Computed values

We ran DFT (r2SCAN) on HfN on GaAs(100) and found that its energy per unit interface area is 0.981 J m-2. We ran DFT (r2SCAN) on CoSi₂ on ZnS(001) and found that its energy per unit interface area is 1.18 J m-2. When Ru₂Si on InAlP₂(110) is calculated with DFT (r2SCAN), the energy per unit interface area is 0.477 J m-2. When PdCoO₂ on AlN(0001̄) is calculated with DFT (r2SCAN), the energy per unit interface area is -5.84 J m-2. We ran DFT (r2SCAN) on C₄₉-TiSi₂ on ZnTe(001) and found that its energy per unit interface area is 0.884 J m-2.